When Ta3NbO4(AsO4)4 (P21) is calculated with r2SCAN, the unit cell volume is 843.9 Å³, the number of formula units Z is 2 and the volume per atom is 15.07 Å³.

When SmAuSn (P63mc) is calculated with r2SCAN, the unit cell volume is 146.0 Å³ and the number of formula units Z is 2.

When La9Sb16Br3 (P63/m) is calculated with r2SCAN+rVV10, the unit cell volume is 1709 Å³ and the number of atoms in the cell is 56.

We ran r2SCAN on ScTa2C3 (Immm) and found that its unit cell volume is 136.6 Å³, its number of formula units Z is 2 and its volume per atom is 11.38 Å³.